| crystal | space group | case | functional | phonon thermal conductivity in the c direction at 300 K from the BTE with r2SCAN+U force constants [W/(m K)] |
|---|---|---|---|---|
| Cu2PbO2 | C2/c, No. 15 | temperature: 300 | r2SCAN+U | 3.08 |